DFT results

With DFT (r2SCAN), we obtain for LiMn₃Sb₂ in No. 129 a cell volume V (12 atoms) of 237.4 Å³ and a volume per atom of 19.78 Å³.

With DFT-PBEsol, we obtain for SrNiSnGe₂ in No. 107 a unit cell volume of 204.3 Å³ and a number of atoms in the cell of 10.